Computed values

Formula & Symmetry & Method & Result \\
\hline
B6 O12 Se1 Zn4 & #217 & DFT-r2SCAN & 11 component of the elastic stiffness tensor in Voigt notation 293 GPa; 12 component of the elastic stiffness tensor in Voigt notation 140 GPa; 44 component of the elastic stiffness tensor in Voigt notation 98.5 GPa \\
bismuth vanadium selenide BiVSe2 & #5 & DFT-r2SCAN & 11 component of the elastic stiffness tensor in Voigt notation 171 GPa; 12 component of the elastic stiffness tensor in Voigt notation 35.5 GPa; 13 component of the elastic stiffness tensor in Voigt notation 34.8 GPa; 22 component of the elastic stiffness tensor in Voigt notation 93.8 GPa; 23 component of the elastic stiffness tensor in Voigt notation 43.6 GPa; 33 component of the elastic stiffness tensor in Voigt notation 95.8 GPa \\
zinc scandium chromium oxide ZnScCrO4 & #74 & r2SCAN+U & 44 component of the elastic stiffness tensor in Voigt notation 93.2 GPa; 55 component of the elastic stiffness tensor in Voigt notation 91.1 GPa; 66 component of the elastic stiffness tensor in Voigt notation 60.9 GPa \\
ordered CrAs0.75P0.25 & #25 & DFT-r2SCAN & 44 component of the elastic stiffness tensor in Voigt notation 99.1 GPa; 55 component of the elastic stiffness tensor in Voigt notation 45.3 GPa; 66 component of the elastic stiffness tensor in Voigt notation 103 GPa \\
lanthanum selenite & #62 & DFT-r2SCAN & 44 component of the elastic stiffness tensor in Voigt notation 13.3 GPa; 55 component of the elastic stiffness tensor in Voigt notation 35.8 GPa; 66 component of the elastic stiffness tensor in Voigt notation 21.8 GPa \\
C6H6KLiO7 & P-1 & r2SCAN+rVV10 & 11 component of the elastic stiffness tensor in Voigt notation 74.6 GPa; 12 component of the elastic stiffness tensor in Voigt notation 48.4 GPa; 13 component of the elastic stiffness tensor in Voigt notation 13.6 GPa; 22 component of the elastic stiffness tensor in Voigt notation 63.3 GPa; 23 component of the elastic stiffness tensor in Voigt notation 16.5 GPa; 33 component of the elastic stiffness tensor in Voigt notation 40.5 GPa \\
WMo3 & Cm & DFT-r2SCAN & 44 component of the elastic stiffness tensor in Voigt notation 117 GPa; 55 component of the elastic stiffness tensor in Voigt notation 114 GPa; 66 component of the elastic stiffness tensor in Voigt notation 172 GPa; 15 component of the elastic stiffness tensor in Voigt notation 0.1 GPa; 25 component of the elastic stiffness tensor in Voigt notation -0.2 GPa; 35 component of the elastic stiffness tensor in Voigt notation -0.2 GPa \\
ScZr2Rh & P4mm & DFT-r2SCAN & 11 component of the elastic stiffness tensor in Voigt notation 165 GPa; 12 component of the elastic stiffness tensor in Voigt notation 87.3 GPa; 13 component of the elastic stiffness tensor in Voigt notation 77.4 GPa; 33 component of the elastic stiffness tensor in Voigt notation 130 GPa; 44 component of the elastic stiffness tensor in Voigt notation 53.5 GPa; 66 component of the elastic stiffness tensor in Voigt notation 38.3 GPa \\
Cs3Nb2Cl9 & P63/mmc & r2SCAN+rVV10 & 11 component of the elastic stiffness tensor in Voigt notation 29.5 GPa; 12 component of the elastic stiffness tensor in Voigt notation 11.5 GPa; 13 component of the elastic stiffness tensor in Voigt notation 9.1 GPa; 33 component of the elastic stiffness tensor in Voigt notation 35.0 GPa; 44 component of the elastic stiffness tensor in Voigt notation 9.2 GPa \\
ordered Ta0.5Nb0.5W & #123 & DFT-r2SCAN & 11 component of the elastic stiffness tensor in Voigt notation 381 GPa; 12 component of the elastic stiffness tensor in Voigt notation 186 GPa; 13 component of the elastic stiffness tensor in Voigt notation 185 GPa; 33 component of the elastic stiffness tensor in Voigt notation 378 GPa; 44 component of the elastic stiffness tensor in Voigt notation 60.3 GPa; 66 component of the elastic stiffness tensor in Voigt notation 61.9 GPa \\
intermetallic Sc4FePd3 & #123 & DFT-r2SCAN & 11 component of the elastic stiffness tensor in Voigt notation 134 GPa; 12 component of the elastic stiffness tensor in Voigt notation 99.8 GPa; 13 component of the elastic stiffness tensor in Voigt notation 76.2 GPa; 33 component of the elastic stiffness tensor in Voigt notation 129 GPa; 44 component of the elastic stiffness tensor in Voigt notation 32.3 GPa; 66 component of the elastic stiffness tensor in Voigt notation 44.9 GPa \\
nickel palladium aluminum arsenide Ni4PdAlAs & #123 & DFT-r2SCAN & 11 component of the elastic stiffness tensor in Voigt notation 274 GPa; 12 component of the elastic stiffness tensor in Voigt notation 138 GPa; 13 component of the elastic stiffness tensor in Voigt notation 142 GPa; 33 component of the elastic stiffness tensor in Voigt notation 282 GPa; 44 component of the elastic stiffness tensor in Voigt notation 108 GPa; 66 component of the elastic stiffness tensor in Voigt notation 96.0 GPa \\
LaGa3(BO3)4 & R32 & DFT-r2SCAN & 11 component of the elastic stiffness tensor in Voigt notation 341 GPa; 12 component of the elastic stiffness tensor in Voigt notation 212 GPa; 13 component of the elastic stiffness tensor in Voigt notation 112 GPa; 33 component of the elastic stiffness tensor in Voigt notation 222 GPa; 44 component of the elastic stiffness tensor in Voigt notation 55.9 GPa; 14 component of the elastic stiffness tensor in Voigt notation 15.9 GPa \\
Au1 Sb1 Sr1 Te3 & #11 & r2SCAN+rVV10 & 11 component of the elastic stiffness tensor in Voigt notation 41.8 GPa; 12 component of the elastic stiffness tensor in Voigt notation 26.3 GPa; 13 component of the elastic stiffness tensor in Voigt notation 32.8 GPa; 22 component of the elastic stiffness tensor in Voigt notation 78.4 GPa; 23 component of the elastic stiffness tensor in Voigt notation 25.9 GPa; 33 component of the elastic stiffness tensor in Voigt notation 57.7 GPa \\
strontium palladium indium germanide Sr2Pd6InGe & #12 & DFT-r2SCAN & 46 component of the elastic stiffness tensor in Voigt notation -10.7 GPa \\
F2 O3 Te1 Zn2 & #62 & DFT-r2SCAN & 11 component of the elastic stiffness tensor in Voigt notation 123 GPa; 12 component of the elastic stiffness tensor in Voigt notation 59.0 GPa; 13 component of the elastic stiffness tensor in Voigt notation 51.3 GPa; 22 component of the elastic stiffness tensor in Voigt notation 167 GPa; 23 component of the elastic stiffness tensor in Voigt notation 62.5 GPa; 33 component of the elastic stiffness tensor in Voigt notation 118 GPa \\
Mn3O2(BO3) & P2/m & r2SCAN+U & 44 component of the elastic stiffness tensor in Voigt notation 22.0 GPa; 55 component of the elastic stiffness tensor in Voigt notation 71.3 GPa; 66 component of the elastic stiffness tensor in Voigt notation 31.2 GPa; 15 component of the elastic stiffness tensor in Voigt notation 6.6 GPa; 25 component of the elastic stiffness tensor in Voigt notation 4.1 GPa; 35 component of the elastic stiffness tensor in Voigt notation 9.0 GPa \\
lanthanum yttrium oxide La11Y5O24 & #5 & DFT-r2SCAN & 44 component of the elastic stiffness tensor in Voigt notation 55.1 GPa; 55 component of the elastic stiffness tensor in Voigt notation 39.8 GPa; 66 component of the elastic stiffness tensor in Voigt notation 50.1 GPa; 15 component of the elastic stiffness tensor in Voigt notation 0.5 GPa; 25 component of the elastic stiffness tensor in Voigt notation 0.2 GPa; 35 component of the elastic stiffness tensor in Voigt notation 0.5 GPa \\
Al1 In1 Se2 Te2 Zn1 & #1 & r2SCAN+rVV10 & 24 component of the elastic stiffness tensor in Voigt notation -6.3 GPa; 25 component of the elastic stiffness tensor in Voigt notation 0.6 GPa; 26 component of the elastic stiffness tensor in Voigt notation 1.1 GPa; 34 component of the elastic stiffness tensor in Voigt notation -7.4 GPa; 35 component of the elastic stiffness tensor in Voigt notation -0.6 GPa; 36 component of the elastic stiffness tensor in Voigt notation -0.1 GPa \\
C13H12O3 & #4 & r2SCAN+rVV10 & 46 component of the elastic stiffness tensor in Voigt notation -1.5 GPa \\
hafnium tin arsenide HfSnAs2 & #187 & DFT-r2SCAN & 11 component of the elastic stiffness tensor in Voigt notation 117 GPa; 12 component of the elastic stiffness tensor in Voigt notation 35.2 GPa; 13 component of the elastic stiffness tensor in Voigt notation 31.7 GPa; 33 component of the elastic stiffness tensor in Voigt notation 129 GPa; 44 component of the elastic stiffness tensor in Voigt notation 44.6 GPa \\
Cu3 Ge1 S1 Se3 & #8 & DFT-r2SCAN & 11 component of the elastic stiffness tensor in Voigt notation 115 GPa; 12 component of the elastic stiffness tensor in Voigt notation 42.7 GPa; 13 component of the elastic stiffness tensor in Voigt notation 65.9 GPa; 22 component of the elastic stiffness tensor in Voigt notation 120 GPa; 23 component of the elastic stiffness tensor in Voigt notation 63.0 GPa; 33 component of the elastic stiffness tensor in Voigt notation 99.6 GPa \\
chromium aluminum silicide CrAlSi & #43 & DFT-r2SCAN & 11 component of the elastic stiffness tensor in Voigt notation 360 GPa; 12 component of the elastic stiffness tensor in Voigt notation 110 GPa; 13 component of the elastic stiffness tensor in Voigt notation 42.5 GPa; 22 component of the elastic stiffness tensor in Voigt notation 413 GPa; 23 component of the elastic stiffness tensor in Voigt notation 54.7 GPa; 33 component of the elastic stiffness tensor in Voigt notation 333 GPa \\
intermetallic MgAg3Ga2 & #65 & DFT-r2SCAN & 11 component of the elastic stiffness tensor in Voigt notation 109 GPa; 12 component of the elastic stiffness tensor in Voigt notation 78.0 GPa; 13 component of the elastic stiffness tensor in Voigt notation 68.6 GPa; 22 component of the elastic stiffness tensor in Voigt notation 109 GPa; 23 component of the elastic stiffness tensor in Voigt notation 64.7 GPa; 33 component of the elastic stiffness tensor in Voigt notation 101 GPa \\